DFT results

GGA-PBEsol predicts that AlB₂P₂As (I4̄m2) (+1.5% [001] uniaxial strain) has an average transverse strain of -0.373 %.

GGA-PBE predicts that Ni₄AgZn₅ (P4/mmm) (-1.5% [110] uniaxial strain) has an average transverse strain of 0.595 %.

r²SCAN predicts that hexagonal diamond Si (P63/mmc) (+1% uniaxial strain along [11-20]) has an average transverse strain of -0.179 %.

PBE+D3(BJ) predicts that berndtite (SnS₂) (P3̄m1) (-2.25% [11̄00] uniaxial strain) has an average transverse strain of 0.772 %.

GGA-PBEsol predicts that nickeline (NiAs) (+1.5% [0001] uniaxial strain) has an average transverse strain of -0.471 %.

GGA-PBEsol predicts that GeSi4 (R3m) (+1.5% uniaxial strain along [11-20]) has an average transverse strain of -0.326 %.

GGA-PBEsol predicts that InGaN2 (P-4m2) (+1.2% uniaxial strain along [001]) has an average transverse strain of -0.452 %.

GGA-PBEsol gives Be (P6₃/mmc) (+1.2% [0001] uniaxial strain) an average transverse strain of 0.004 %.